First-principles data

Crystal	Symmetry	Functional	Result
monoclinic CsTiTe2 (cesium titanium telluride)	C2/c, no. 15	SevenNet-0 (machine-learned potential)	cell volume (Z = 4) 700.1 Å³
cubic intermetallic Nb3Bi	Pm-3n, no. 223	DFT (PBEsol)	unit cell volume 150.0 Å³; number of formula units Z 2
Mg6Hf9N16	P-42m	hybrid DFT (HSE06)	volume of the unit cell (31 atoms) 360.2 Å³
orthorhombic RbCaCl3 (rubidium calcium chloride)	Cmcm, no. 63	DFT (r2SCAN)	volume of the conventional unit cell (20 atoms) 583.8 Å³
hexagonal intermetallic SrHgSn	P63mc, no. 186	DFT (PBE)	volume of the unit cell (Z = 2) 179.4 Å³
beta-HgS	-	PET-OMAD-S (machine-learned potential)	cell volume V 202.6 Å³; number of atoms in the cell 8; volume per atom 25.33 Å³
hexagonal intermetallic UPtIn	P-62m, no. 189	MACE-MPA-0 (machine-learned potential)	cell volume 196.5 Å³; number of atoms in the cell 9
orthorhombic intermetallic Ag2InAl3	Fmm2, no. 42	vdW-DF	unit cell volume 496.6 Å³; number of formula units Z 4; volume per atom 20.69 Å³
monoclinic BaIn2Te3Se	C2, no. 5	DFT (PBEsol)	unit cell volume 486.8 Å³; number of atoms in the cell 14
orthorhombic HgCd2SSe2	Imm2, no. 44	DFT (PBEsol)	unit cell volume (12 atoms) 326.0 Å³
Sn5SeTe4	C2/m	revPBE	cell volume 658.9 Å³; number of formula units Z 2
orthorhombic GdGaO3 (gadolinium gallium oxide)	Pnma, no. 62	DFT (r2SCAN)	conventional cell volume 224.4 Å³; number of formula units Z 4
orthorhombic intermetallic Mg2CrRh3	Cmmm, no. 65	DFT (r2SCAN)	unit cell volume 342.5 Å³; number of atoms in the cell 24
trigonal Ti2CH2	P-3m1, no. 164	r2SCAN+D4	unit cell volume 41.15 Å³; number of formula units Z 1
tetragonal In3GaAs4 (indium gallium arsenide)	P-4m2, no. 115	PET-OMAD-S (machine-learned potential)	volume of the conventional unit cell 214.7 Å³; number of formula units Z 1; volume per atom 26.83 Å³
tetragonal intermetallic MnFe5Al4	P4/m, no. 83	DFT (PBEsol)	unit cell volume (10 atoms) 112.1 Å³
Zr2SeS	Imma	DFT (PBEsol)	unit cell volume 295.8 Å³; number of formula units Z 4; volume per atom 18.49 Å³
α-Ta5Si3	I4/mcm, no. 140	DFT (r2SCAN)	cell volume V 505.0 Å³; number of formula units Z 4
orthorhombic HfTa2Ir2B2 (hafnium tantalum iridium boride)	Cmmm, no. 65	DFT (r2SCAN)	unit cell volume 187.5 Å³; number of atoms in the cell 14; volume per atom 13.39 Å³
orthorhombic BaFeCoP2 (barium iron cobalt phosphide)	F222, no. 22	DFT (r2SCAN)	volume of the unit cell (Z = 12) 1058 Å³
Cu3Au-type PaIr3	-	DFT (PBEsol)	cell volume 65.80 Å³; number of formula units Z 1
orthorhombic Fe4BP	Pmn21, no. 31	DFT (r2SCAN)	unit cell volume (12 atoms) 123.0 Å³; volume per atom 10.25 Å³
orthorhombic intermetallic Zr2Nb2AlGa	Imma, no. 74	DFT (PBEsol)	cell volume (48 atoms) 897.1 Å³
PdCuZnAl	F-43m	PET-OMat-S (machine-learned potential)	cell volume V (16 atoms) 221.6 Å³
orthorhombic GaIn2P3 (gallium indium phosphide)	Imm2, no. 44	DFT (LDA)	volume of the unit cell 276.7 Å³; number of atoms in the cell 12
cubic Sr2TiAlO6 (strontium titanium aluminum oxide)	Fm-3m, no. 225	TM	cell volume V 459.7 Å³; number of formula units Z 4
trigonal NbSiC2	P3m1, no. 156	PET-OMat-S (machine-learned potential)	volume of the conventional unit cell (Z = 2) 99.59 Å³
rhombohedral Na2Cl3 (sodium chloride)	R-3c, no. 167	PET-MAD-S 1.6 (machine-learned potential)	conventional cell volume (hexagonal axes, 30 atoms) 747.9 Å³; volume per atom 24.93 Å³
Sn2Si3C4Ge	I-4m2	MACE-MPA-0 (machine-learned potential)	cell volume V 295.2 Å³; number of atoms in the cell 20
tetragonal ZrTaNb2Ge2 (zirconium tantalum niobium germanide)	P4mm, no. 99	DFT (r2SCAN)	volume of the conventional unit cell 106.8 Å³; number of formula units Z 1
La5YCl6	Cm	r2SCAN+D3(BJ)	conventional cell volume (Z = 2) 738.6 Å³; volume per atom 30.77 Å³
monoclinic Sn2GeSi	C2/m, no. 12	DFT (PBE)	unit cell volume 456.4 Å³; number of formula units Z 4; volume per atom 28.52 Å³